First-principles data

niobium oxide NbO2 (P21/c) | r2SCAN | electronic dielectric constant: 10.7 | ionic part of the relative permittivity: 17.7 | RI: 3.27 | n_max − n_min: 0.304 | optical reflectivity at photon energies below Eg: 0.282 | electronic polarizability αe: 6.41 Å³ per formula unit; vs lab value: NbO2 (low-temperature tetragonal, I41/a): electronic permittivity 7.4 (along c, 298 K, IR reflectance oscillator fit)